Simulation summary

## Ca2MgWN4 (Pmn2_1), holes
r2SCAN with spin–orbit coupling results
(S²σ/τ)_max at room temperature: 7.1 ×10¹⁰ W/(m K² s)
(S²σ/τ)_max at T = 600 K: 15 ×10¹⁰ W/(m K² s)
(S²σ/τ)_max at T = 900 K: 19 ×10¹⁰ W/(m K² s)

## hafnium diselenide (HfSe2) (R-3m)
rev-vdW-DF2 results
remark: doubtful: two programs disagree under rev-vdW-DF2
computed E_g: 0.24 eV
experiment: HfSe2 (P-3m1): band gap = 1.13 eV